[DFT-LDA] HfS3Se3Sn2 [P3m1, trigonal]: volume of the conventional unit cell = 203.1 Å³, number of atoms in the cell = 9
[r2SCAN+rVV10] BaBr5Cu [C2/c, monoclinic]: unit cell volume = 800.0 Å³, number of formula units Z = 4
[MACE-MPA-0 (machine-learned potential)] HfZr2 [I4/mmm, tetragonal]: unit cell volume (Z = 2) = 137.7 Å³, volume per atom = 22.96 Å³
[r²SCAN] HfIr2Si [Cmcm, orthorhombic]: volume of the unit cell = 245.0 Å³, number of formula units Z = 4